When tetragonal Ir2VAl (P4/mmm, no. 123) is calculated with r²SCAN, the elastic constant C11 is 506 GPa, the elastic constant C12 is 91.4 GPa, the elastic constant C13 is 195 GPa, the elastic constant C33 is 378 GPa, the elastic constant C44 is 167 GPa and the elastic constant C66 is 118 GPa.